Computed values

compound & symmetry & method & result \\
\hline
Y2Ni3Al9 & No. 63 & DFT-r2SCAN & mean Bader charge (Y) 1.40 e; mean Bader charge (Ni) -3.01 e; mean Bader charge (Al) 0.69 e \\
Ba2Mg6AgAl & R-3m & DFT-r2SCAN & mean Bader charge (Ba) 1.11 e; mean Bader charge (Mg) 0.96 e; mean Bader charge (Ag) -4.05 e; mean Bader charge (Al) -3.93 e \\
Ca3MgU2N6 & C2/m & DFT-r2SCAN & mean Bader charge (Ca) 1.46 e; mean Bader charge (Mg) 1.71 e; mean Bader charge (U) 2.32 e; mean Bader charge (N) -1.79 e \\
La6CP2S3 & C2/m & r2SCAN+rVV10 & mean Bader charge (La) 1.67 e; mean Bader charge (C) -2.08 e; mean Bader charge (P) -1.79 e; mean Bader charge (S) -1.45 e \\
ScPdZn11 & No. 12 & DFT-r2SCAN & mean Bader charge (Sc) 1.55 e; mean Bader charge (Pd) -0.87 e; mean Bader charge (Zn) -0.06 e \\
Na3Cr2P3S12 & No. 14 & DFT-r2SCAN & mean Bader charge (Na) 0.89 e; mean Bader charge (Cr) 1.41 e; mean Bader charge (P) 1.62 e; mean Bader charge (S) -0.86 e \\
Fe2TiO4 & No. 15 & r2SCAN+U & mean Bader charge (Fe) 1.46 e; mean Bader charge (Ti) 2.36 e; mean Bader charge (O) -1.32 e \\
CaSc3Ni8 & No. 160 & DFT-r2SCAN & mean Bader charge (Ca) 1.21 e; mean Bader charge (Sc) 1.50 e; mean Bader charge (Ni) -0.71 e \\
Ba3Ga4Sn7 & C2/m & DFT-r2SCAN & mean Bader charge (Ba) 1.23 e; mean Bader charge (Ga) -0.27 e; mean Bader charge (Sn) -0.37 e \\
LiTlHgF6 & No. 163 & DFT-r2SCAN & mean Bader charge (Li) 0.92 e; mean Bader charge (Tl) 1.94 e; mean Bader charge (Hg) 1.39 e; mean Bader charge (F) -0.71 e \\
Cu6TaVS8 & P-4m2 & DFT-r2SCAN & mean Bader charge (Cu) 0.51 e; mean Bader charge (Ta) 1.86 e; mean Bader charge (V) 1.48 e; mean Bader charge (S) -0.80 e \\
LaPd15Bi4 & No. 123 & DFT-r2SCAN & mean Bader charge (La) 1.47 e; mean Bader charge (Pd) -0.27 e; mean Bader charge (Bi) 0.65 e \\
Na4CeO4 & No. 12 & DFT-r2SCAN & mean Bader charge (Na) 0.85 e; mean Bader charge (Ce) 2.24 e; mean Bader charge (O) -1.41 e \\
NbNiAu & No. 187 & DFT-r2SCAN & mean Bader charge (Nb) 1.18 e; mean Bader charge (Ni) -0.27 e; mean Bader charge (Au) -0.90 e \\
PtAg6Au & No. 123 & DFT-r2SCAN & mean Bader charge (Pt) -0.48 e; mean Bader charge (Ag) 0.14 e; mean Bader charge (Au) -0.34 e \\
YMnSi & P4/nmm & DFT-r2SCAN & mean Bader charge (Y) 1.51 e; mean Bader charge (Mn) 0.30 e; mean Bader charge (Si) -1.81 e \\
TiCrCo & No. 74 & DFT-r2SCAN & mean Bader charge (Ti) 1.31 e; mean Bader charge (Cr) -0.17 e; mean Bader charge (Co) -1.13 e \\
LaPd10Cu2 & No. 69 & DFT-r2SCAN & mean Bader charge (La) 1.71 e; mean Bader charge (Pd) -0.20 e; mean Bader charge (Cu) 0.16 e \\
Y2In3Si & No. 25 & DFT-r2SCAN & mean Bader charge (Y) 1.53 e; mean Bader charge (In) -0.65 e; mean Bader charge (Si) -1.10 e \\
Nd5As2O10Cl & No. 12 & DFT-r2SCAN & mean Bader charge (Nd) 2.22 e; mean Bader charge (As) 1.72 e; mean Bader charge (O) -1.37 e; mean Bader charge (Cl) -0.82 e \\
CoRhAsO6 & No. 163 & r2SCAN+U & mean Bader charge (Co) 1.56 e; mean Bader charge (Rh) 1.75 e; mean Bader charge (As) 2.84 e; mean Bader charge (O) -1.03 e \\
C17H17NO2S & No. 2 & r2SCAN+rVV10 & mean Bader charge (C) 0.00 e; mean Bader charge (H) 0.06 e; mean Bader charge (O) -1.38 e; mean Bader charge (N) -1.30 e; mean Bader charge (S) 3.05 e \\
NiCr2Te6 & No. 162 & r2SCAN+rVV10 & mean Bader charge (Ni) 0.14 e; mean Bader charge (Cr) 0.92 e; mean Bader charge (Te) -0.33 e \\
Lu5Zr3Ni16As12 & No. 189 & DFT-r2SCAN & mean Bader charge (Lu) 1.72 e; mean Bader charge (Zr) 1.63 e; mean Bader charge (Ni) -0.18 e; mean Bader charge (As) -0.89 e \\
TlFeC3O4N & No. 198 & DFT-r2SCAN & mean Bader charge (Tl) 0.77 e; mean Bader charge (Fe) 0.82 e; mean Bader charge (C) 0.89 e; mean Bader charge (O) -1.04 e; mean Bader charge (N) -0.12 e \\
PtAgSb & No. 216 & DFT-r2SCAN & mean Bader charge (Pt) -0.76 e; mean Bader charge (Ag) 0.16 e; mean Bader charge (Sb) 0.60 e \\
Pd7InGa2 & No. 139 & DFT-r2SCAN & mean Bader charge (Pd) -0.31 e; mean Bader charge (In) 0.84 e; mean Bader charge (Ga) 0.65 e \\
Ca2AsP & No. 187 & r2SCAN+rVV10 & mean Bader charge (Ca) 1.42 e; mean Bader charge (As) -1.41 e; mean Bader charge (P) -1.43 e \\
Y4PdSn8 & No. 25 & DFT-r2SCAN & mean Bader charge (Y) 1.59 e; mean Bader charge (Pd) -1.11 e; mean Bader charge (Sn) -0.66 e \\
MgPdPtIn & F-43m & DFT-r2SCAN & mean Bader charge (Mg) 1.63 e; mean Bader charge (Pd) -0.79 e; mean Bader charge (Pt) -1.50 e; mean Bader charge (In) 0.67 e \\
Pd4Pt3Cu2 & C2/m & DFT-r2SCAN & mean Bader charge (Pd) 0.02 e; mean Bader charge (Pt) -0.27 e; mean Bader charge (Cu) 0.37 e \\
Sr5Cr2N7 & No. 2 & DFT-r2SCAN & mean Bader charge (Sr) 1.49 e; mean Bader charge (Cr) 1.66 e; mean Bader charge (N) -1.54 e \\